In<sub>2</sub>GeTe<sub>4</sub> (space group I-42m), holes by r2SCAN with spin–orbit coupling (remark: The undoped crystal's own electrons and holes change the coefficient by 10 μV/K or more up to 10¹⁹ per cm³ at 300 K, up to 10²⁰ at 600 K and up to 10²⁰ at 900 K, and the second set's often at heavier doping and lower temperature too. Those values, of which some even have their sign reversed, hang on the gap, and on giving electrons and holes the same relaxation time. r2SCAN usually makes a gap too narrow. HSE06 gives these bands a gap of 0.29 eV) => thermopower at 900 K for a doping level of 1e+18 cm⁻³ -36 μV K⁻¹, thermopower at 900 K for a doping level of 1e+19 cm⁻³ -26 μV K⁻¹, thermopower at 900 K for a doping level of 1e+20 cm⁻³ 70 μV K⁻¹, thermopower at 900 K for a doping level of 1e+21 cm⁻³ 93 μV K⁻¹
Na<sub>3</sub>SnSi<sub>3</sub>O<sub>9</sub>F (space group C2/m), negative charge carriers (e⁻) by r2SCAN with spin–orbit coupling => thermopower at 900 K for a doping level of 1e+18 cm⁻³ -555 μV K⁻¹, thermopower at 900 K for a doping level of 1e+19 cm⁻³ -358 μV K⁻¹, thermopower at 900 K for a doping level of 1e+20 cm⁻³ -173 μV K⁻¹
Sr<sub>2</sub>BiSbO<sub>6</sub> (space group C2/m), holes by r2SCAN with spin–orbit coupling => thermopower at 900 K for a doping level of 1e+18 cm⁻³ 731 μV K⁻¹, thermopower at 900 K for a doping level of 1e+19 cm⁻³ 533 μV K⁻¹, thermopower at 900 K for a doping level of 1e+20 cm⁻³ 335 μV K⁻¹, thermopower at 900 K for a doping level of 1e+21 cm⁻³ 142 μV K⁻¹
Ba<sub>2</sub>MoO<sub>3</sub>F<sub>4</sub> (space group Cc), negative charge carriers (e⁻) by HSE06 with spin–orbit coupling => thermopower at 900 K for a doping level of 1e+18 cm⁻³ -790 μV K⁻¹, thermopower at 900 K for a doping level of 1e+19 cm⁻³ -591 μV K⁻¹, thermopower at 900 K for a doping level of 1e+20 cm⁻³ -393 μV K⁻¹, thermopower at 900 K for a doping level of 1e+21 cm⁻³ -196 μV K⁻¹
Sr<sub>2</sub>BiVO<sub>6</sub> (space group Cmc2<sub>1</sub>), negative charge carriers (e⁻) by HSE06 with spin–orbit coupling => thermopower at 900 K for a doping level of 1e+18 cm⁻³ -686 μV K⁻¹, thermopower at 900 K for a doping level of 1e+19 cm⁻³ -487 μV K⁻¹, thermopower at 900 K for a doping level of 1e+20 cm⁻³ -288 μV K⁻¹, thermopower at 900 K for a doping level of 1e+21 cm⁻³ -85 μV K⁻¹
AgCu<sub>2</sub>SbSe<sub>4</sub> (space group I-42m), holes by r2SCAN with spin–orbit coupling (remark: The undoped crystal's own electrons and holes change the coefficient by 10 μV/K or more up to 10²⁰ per cm³ at 300 K, up to 10²⁰ at 600 K and up to 10²¹ at 900 K, and the second set's often at heavier doping and lower temperature too. Those values, of which some even have their sign reversed, hang on the overlap, and on giving electrons and holes the same relaxation time. r2SCAN can close a real gap) => thermopower at 900 K for a doping level of 1e+18 cm⁻³ 30 μV K⁻¹, thermopower at 900 K for a doping level of 1e+19 cm⁻³ 34 μV K⁻¹, thermopower at 900 K for a doping level of 1e+20 cm⁻³ 68 μV K⁻¹, thermopower at 900 K for a doping level of 1e+21 cm⁻³ 133 μV K⁻¹
ordered Zr<sub>0.75</sub>Ti<sub>0.25</sub>S<sub>2</sub> (space group R-3m), negative charge carriers (e⁻) by r2SCAN with spin–orbit coupling (remark: The undoped crystal's own electrons and holes change the coefficient by 10 μV/K or more up to 10¹⁸ per cm³ at 600 K and up to 10¹⁹ at 900 K, and the second set's often at heavier doping and lower temperature too. Those values hang on the gap, and on giving electrons and holes the same relaxation time. r2SCAN usually makes a gap too narrow. HSE06 gives these bands a gap of 1.28 eV) => thermopower at 900 K for a doping level of 1e+18 cm⁻³ -86 μV K⁻¹, thermopower at 900 K for a doping level of 1e+19 cm⁻³ -454 μV K⁻¹, thermopower at 900 K for a doping level of 1e+20 cm⁻³ -326 μV K⁻¹, thermopower at 900 K for a doping level of 1e+21 cm⁻³ -154 μV K⁻¹
chalcopyrite silver aluminium sulfide, holes by r2SCAN with spin–orbit coupling => thermopower at 900 K for a doping level of 1e+18 cm⁻³ 822 μV K⁻¹, thermopower at 900 K for a doping level of 1e+19 cm⁻³ 624 μV K⁻¹, thermopower at 900 K for a doping level of 1e+20 cm⁻³ 425 μV K⁻¹, thermopower at 900 K for a doping level of 1e+21 cm⁻³ 224 μV K⁻¹
Ag2CuAsO4 (space group P1), holes by HSE06 with spin–orbit coupling => thermopower at 900 K for a doping level of 1e+18 cm⁻³ 201 μV K⁻¹, thermopower at 900 K for a doping level of 1e+19 cm⁻³ 595 μV K⁻¹, thermopower at 900 K for a doping level of 1e+20 cm⁻³ 408 μV K⁻¹, thermopower at 900 K for a doping level of 1e+21 cm⁻³ 213 μV K⁻¹
Li3BS3 (space group Pnma), holes by r2SCAN with spin–orbit coupling => thermopower at 900 K for a doping level of 1e+18 cm⁻³ 786 μV K⁻¹, thermopower at 900 K for a doping level of 1e+19 cm⁻³ 587 μV K⁻¹, thermopower at 900 K for a doping level of 1e+20 cm⁻³ 389 μV K⁻¹, thermopower at 900 K for a doping level of 1e+21 cm⁻³ 192 μV K⁻¹
BiSbTe<sub>2</sub>S (space group R3m), negative charge carriers (e⁻) by r2SCAN with spin–orbit coupling (remark: The undoped crystal's own electrons and holes change the coefficient by 10 μV/K or more up to 10¹⁸ per cm³ at 300 K, up to 10¹⁹ at 600 K and up to 10¹⁹ at 900 K, and the second set's often at heavier doping and lower temperature too. Those values hang on the gap, and on giving electrons and holes the same relaxation time. r2SCAN usually makes a gap too narrow. HSE06 gives these bands a gap of 0.05 eV) => thermopower at 900 K for a doping level of 1e+19 cm⁻³ -94 μV K⁻¹, thermopower at 900 K for a doping level of 1e+20 cm⁻³ -128 μV K⁻¹
Ga<sub>7</sub>BN<sub>8</sub> (space group Cm), negative charge carriers (e⁻) by r2SCAN with spin–orbit coupling => thermopower at 900 K for a doping level of 1e+18 cm⁻³ -451 μV K⁻¹, thermopower at 900 K for a doping level of 1e+19 cm⁻³ -258 μV K⁻¹, thermopower at 900 K for a doping level of 1e+20 cm⁻³ -99 μV K⁻¹
InSbSe (space group Pm), holes by r2SCAN with spin–orbit coupling (remark: The undoped crystal's own electrons and holes change the coefficient by 10 μV/K or more up to 10¹⁸ per cm³ at 900 K, and the second set's often at heavier doping and lower temperature too. Those values hang on the gap, and on giving electrons and holes the same relaxation time. r2SCAN usually makes a gap too narrow. HSE06 gives these bands a gap of 1.30 eV) => thermopower at 900 K for a doping level of 1e+18 cm⁻³ 594 μV K⁻¹, thermopower at 900 K for a doping level of 1e+19 cm⁻³ 421 μV K⁻¹, thermopower at 900 K for a doping level of 1e+20 cm⁻³ 228 μV K⁻¹, thermopower at 900 K for a doping level of 1e+21 cm⁻³ 72 μV K⁻¹
BaZnGe (space group P6<sub>3</sub>/mmc), holes by HSE06 with spin–orbit coupling => thermopower at 900 K for a doping level of 1e+18 cm⁻³ -1 μV K⁻¹, thermopower at 900 K for a doping level of 1e+21 cm⁻³ 38 μV K⁻¹
KCuThS3 (space group Cmcm), electrons by HSE06 with spin–orbit coupling => thermopower at 900 K for a doping level of 1e+18 cm⁻³ -635 μV K⁻¹, thermopower at 900 K for a doping level of 1e+19 cm⁻³ -438 μV K⁻¹, thermopower at 900 K for a doping level of 1e+20 cm⁻³ -245 μV K⁻¹, thermopower at 900 K for a doping level of 1e+21 cm⁻³ -94 μV K⁻¹
Ba<sub>3</sub>Sr<sub>3</sub>Sb<sub>2</sub>N<sub>2</sub> (space group P6<sub>3</sub>/mmc), negative charge carriers (e⁻) by HSE06 with spin–orbit coupling => thermopower at 900 K for a doping level of 1e+18 cm⁻³ -636 μV K⁻¹, thermopower at 900 K for a doping level of 1e+19 cm⁻³ -440 μV K⁻¹, thermopower at 900 K for a doping level of 1e+20 cm⁻³ -252 μV K⁻¹, thermopower at 900 K for a doping level of 1e+21 cm⁻³ -101 μV K⁻¹
BaAgP (space group P6<sub>3</sub>/mmc), negative charge carriers (e⁻) by HSE06 with spin–orbit coupling => thermopower at 900 K for a doping level of 1e+18 cm⁻³ -113 μV K⁻¹, thermopower at 900 K for a doping level of 1e+19 cm⁻³ -483 μV K⁻¹, thermopower at 900 K for a doping level of 1e+20 cm⁻³ -312 μV K⁻¹, thermopower at 900 K for a doping level of 1e+21 cm⁻³ -152 μV K⁻¹
Ca6TiO8 (space group Fm-3m), electrons by r2SCAN with spin–orbit coupling => thermopower at 900 K for a doping level of 1e+18 cm⁻³ -818 μV K⁻¹, thermopower at 900 K for a doping level of 1e+19 cm⁻³ -620 μV K⁻¹, thermopower at 900 K for a doping level of 1e+20 cm⁻³ -422 μV K⁻¹, thermopower at 900 K for a doping level of 1e+21 cm⁻³ -225 μV K⁻¹
CaYAlO<sub>4</sub> (CALYO) (space group I4mm), holes by r2SCAN with spin–orbit coupling => thermopower at 900 K for a doping level of 1e+18 cm⁻³ 748 μV K⁻¹, thermopower at 900 K for a doping level of 1e+19 cm⁻³ 550 μV K⁻¹, thermopower at 900 K for a doping level of 1e+20 cm⁻³ 354 μV K⁻¹, thermopower at 900 K for a doping level of 1e+21 cm⁻³ 182 μV K⁻¹
BaHf(AsO<sub>4</sub>)<sub>2</sub> (space group C2/m), negative charge carriers (e⁻) by r2SCAN with spin–orbit coupling => thermopower at 900 K for a doping level of 1e+18 cm⁻³ -680 μV K⁻¹, thermopower at 900 K for a doping level of 1e+19 cm⁻³ -482 μV K⁻¹, thermopower at 900 K for a doping level of 1e+20 cm⁻³ -285 μV K⁻¹, thermopower at 900 K for a doping level of 1e+21 cm⁻³ -100 μV K⁻¹
CoSc<sub>7</sub>Cl<sub>12</sub> (space group R-3), holes by HSE06 with spin–orbit coupling => thermopower at 900 K for a doping level of 1e+18 cm⁻³ 329 μV K⁻¹, thermopower at 900 K for a doping level of 1e+19 cm⁻³ 338 μV K⁻¹, thermopower at 900 K for a doping level of 1e+20 cm⁻³ 348 μV K⁻¹, thermopower at 900 K for a doping level of 1e+21 cm⁻³ 188 μV K⁻¹
CuScAs2O7 (space group C2), holes by HSE06 with spin–orbit coupling => thermopower at 900 K for a doping level of 1e+18 cm⁻³ 810 μV K⁻¹, thermopower at 900 K for a doping level of 1e+19 cm⁻³ 611 μV K⁻¹, thermopower at 900 K for a doping level of 1e+20 cm⁻³ 412 μV K⁻¹, thermopower at 900 K for a doping level of 1e+21 cm⁻³ 210 μV K⁻¹
B3 beryllium telluride, negative charge carriers (e⁻) by HSE06 with spin–orbit coupling => thermopower at 900 K for a doping level of 1e+18 cm⁻³ -640 μV K⁻¹, thermopower at 900 K for a doping level of 1e+19 cm⁻³ -442 μV K⁻¹, thermopower at 900 K for a doping level of 1e+20 cm⁻³ -250 μV K⁻¹, thermopower at 900 K for a doping level of 1e+21 cm⁻³ -100 μV K⁻¹
RhPS<sub>4</sub> (space group P-1), negative charge carriers (e⁻) by r2SCAN with spin–orbit coupling (remark: The undoped crystal's own electrons and holes change the coefficient by 10 μV/K or more up to 10¹⁸ per cm³ at 900 K, and the second set's often at heavier doping and lower temperature too. Those values hang on the gap, and on giving electrons and holes the same relaxation time. r2SCAN usually makes a gap too narrow. HSE06 gives these bands a gap of 2.11 eV) => thermopower at 900 K for a doping level of 1e+18 cm⁻³ -715 μV K⁻¹, thermopower at 900 K for a doping level of 1e+19 cm⁻³ -564 μV K⁻¹, thermopower at 900 K for a doping level of 1e+20 cm⁻³ -367 μV K⁻¹, thermopower at 900 K for a doping level of 1e+21 cm⁻³ -176 μV K⁻¹